DFT results

- Ag1 Al1 Mo5 Ru1 (space group Pmm2): rev-vdW-DF2 unit-cell volume 122.1 Å³, number of atoms in the cell 8
- carbon (C) (space group Fd-3m): r2SCAN, at 300 K with vibrations volume of the conventional unit cell (8 atoms) 45.68 Å³, volume per atom 5.710 Å³
- Ge3 Sr1 (space group Pm-3m): PBEsol cell volume 85.20 Å³, number of atoms in the cell 4
- Cu4 La1 Lu1 Ni6 (space group P6/mmm): HISS+SOC unit-cell volume (Z = 1) 168.6 Å³, volume per atom 14.05 Å³
- Nb1 V4 Zr1 (space group F-43m): PBE unit cell volume 380.9 Å³, number of formula units Z 4, volume per atom 15.87 Å³
- Ni1 Pd2 Ta1 (space group I4/mmm): HSE06 cell volume V 113.0 Å³, number of atoms in the cell 8, volume per atom 14.12 Å³
- ThNi4Cd (space group F-43m): r2SCAN cell volume V (24 atoms) 356.6 Å³, volume per atom 14.86 Å³
- CuVF8 (space group P-1): r2SCAN+U volume of the conventional unit cell 130.3 Å³, number of atoms in the cell 10, volume per atom 13.03 Å³